At the PBEsol level, RhCo2Fe [#25] (remark: not the ground state) shows a theoretical E_gap of 0.0 eV. According to r2SCAN, the 155Gd Mössbauer resonance in Ga5CoGd [#123] has a gadolinium isomer shift δIS (rel. to source in SmPd3 matrix) of 0.56 mm/s, a signed quadrupole coupling constant (QCC) of Gd of -0.28 mm/s, an electric field gradient (EFG) Vzz at gadolinium nuclei of -0.64 ×10²¹ V/m² and a quadrupole asymmetry parameter for gadolinium of 0.54. At the Boltzmann equation in PET-MAD, on a structure that the potential relaxed and DFT didn't level, ordered BeSe0.5S0.5 [#160] (temperature: 300) shows a mean LTC at 300 K (phonon Boltzmann equation, machine-learned force field) of 74.00 W/(m K), a κL along the highest-κL direction (BTE, MLIP, 300 K) of 83.89 W/(m K), a κL along the lowest-κ direction at 300 K (MLIP, BTE) of 54.23 W/(m K), a ratio of κL along the most conductive direction to that along the least conductive at 300 K (Boltzmann transport, ML interatomic potential) of 1.55, a mean phonon thermal conductivity κph at 300 K for isotopically pure material (Boltzmann transport, machine-learned force field) of 100.51 W/(m K) and a mode-averaged relative phonon linewidth ⟨Γ/ω⟩ (MLFF + BTE, 300 K) of 0.28 %. According to r2SCAN, IrNiSc2 [#123] has an ε2^inter(0.5 eV) of 44, an ε2^inter(0.75 eV) of 49, an ε2^inter(1 eV) of 37, an ε2^inter(1.25 eV) of 26, an ε2^inter(1.5 eV) of 15 and an ε2^inter(2 eV) of 8.6. According to r2SCAN, MnPd4Pt2 [P1] has a shortest Pd–Pt distance of 2.71 Å, a shortest Mn–Pt distance of 2.72 Å, a NN Pd–Pd separation of 2.72 Å, a NN Pt–Pt separation of 2.72 Å and a shortest Mn–Pd distance of 2.73 Å. At the GFN1-xTB (tight binding) level, SiC [Imm2] (at 15 GPa) shows a softest optical mode frequency at q = 0 (negative if unstable) of 242.6 1/cm. At the r2SCAN level, Dy2O2CN2 [#164] shows a second-order elastic constant C11 of 200 GPa, a second-order elastic constant C12 of 98.0 GPa, a second-order elastic constant C13 of 92.4 GPa, a second-order elastic constant C33 of 254 GPa, a second-order elastic constant C44 of 9.0 GPa and a second-order elastic constant C14 of -3.4 GPa. At the r2SCAN level, lithium copper pyrophosphate (Li2CuP2O7) [#15] shows a vibrational Helmholtz energy A_vib at 50 K of 93 meV/atom, a vibrational Helmholtz energy A_vib at 100 K of 92 meV/atom, a vibrational Helmholtz energy A_vib at 200 K of 84 meV/atom, a vibrational Helmholtz energy A_vib at 298 K of 71 meV/atom, a vibrational Helmholtz energy A_vib at 600 K of 0.0 meV/atom and a vibrational Helmholtz energy A_vib at 1000 K of -146 meV/atom. According to r2SCAN+U+rVV10, CoWTeO6 [P21212] has an energy above the convex hull of 57 meV/atom and a density ρ of 6.72 g cm⁻³. According to r2SCAN, copper(I) tetracyanoborate (CuBC4N4) [#215] (-1.2% biaxial strain in the (111) plane) has an atomic volume of 16 Å3/atom. At the r2SCAN level, Ta3Pd2 [I4/mmm] (-2% biaxial strain in the (001) plane) shows a softest optical mode frequency at q = 0 (negative if unstable) of 103.2 1/cm. At the HSE06 level, VPtO4 [#65] shows a theoretical E_gap of 1.3 eV. At the r2SCAN level, Re2CaBa2N6 [#12] shows a theoretical E_gap of 2.0 eV. At the r2SCAN+SOC level, the (1 0 0) Ag2PtY surface [#139] (4.0 Å film) shows a WF of 3.3 eV. According to PBEsol, TaHfAlO6 [#102] has an orientationally averaged effective hole mass (harmonic average) of 1.983 m0, a VRH shear modulus G of 115.3 GPa, a Hill Young's modulus EH of 295.3 GPa, a c11 of 296.4 GPa and a c12 of 190.8 GPa. According to r2SCAN, calcium acid pyrophosphate (CaH2P2O7) [#15] (at 300 K) has a heat capacity at constant volume (Cv) of 1.96 MJ/(m³ K). According to r2SCAN, ScCuSrS3 [#63] has a density ρ of 4.03 g cm⁻³, an energy above the lowest-energy combination of other phases of -46 meV/atom and a cohesive energy of the solid of 4.95 eV/atom. At the r2SCAN level, WMo2N6 [P1] shows a density ρ of 5.95 g cm⁻³, an energy above the lowest-energy combination of other phases of 72 meV/atom, a cohesive energy of the solid of 5.71 eV/atom and a total DOS at the Fermi energy of 0.02 per eV per atom. At the r2SCAN+rVV10 level, Ga3LiAs2Se2 [#115] (temperature: 300) shows a highest principal lattice thermal conductivity (LTC) at 300 K from an r2SCAN phonon BTE calculation of 23.40 W/(m K), a r2SCAN-BTE orientationally averaged lattice thermal conductivity at 300 K in the isotopically pure limit of 19.04 W/(m K), a four-phonon (4ph) share of scattering among the phonons responsible for heat transport at 300 K from the Peierls–Boltzmann equation in r2SCAN of 11.6 %, a MFP below which phonons contribute 50% of κ_lat at 300 K (r²SCAN, BTE) of 151.0 nm, a κL along a at 300 K (BTE, r2SCAN) of 23.40 W/(m K) and a r2SCAN lattice thermal conductivity κL in the b direction at 300 K from the phonon Boltzmann equation of 23.40 W/(m K). According to r2SCAN, NiFeSbAs [#11] has a maximum local moment m_max of 2.47 μB, a μ_0M_s of 0.00 T, an abs(P(EF)) of 0.00 % and an E(lowest non-FM order) − E(FM) of -50 meV per magnetic atom. At the r2SCAN level, ScZr2As2 [P4/mbm] shows an atomic volume of 19 Å3/atom. At the r2SCAN level, GaCr3N [#115] shows a magnetic moment of 0.0 μB/atom. At the r2SCAN level, ordered Mg0.25Zn0.75 [#194] shows an ε2^inter(3 eV) of 8.1 and an ε2^inter(5 eV) of 1.5. According to r2SCAN, Bi2Ir [#14] has a density ρ of 13.48 g cm⁻³, an energy above the lowest-energy combination of other phases of -2 meV/atom, a cohesive energy of the solid of 3.95 eV/atom and a total DOS at the Fermi energy of 0.08 per eV per atom.